compound  symmetry  system  theory  average nearest-neighbor distance d(Pt–S) [angstrom]  average nearest-neighbor distance d(Po–S) [angstrom]
Pt0.943Po0.057S2  P-3m1  random alloy  r²SCAN+rVV10  2.39  2.67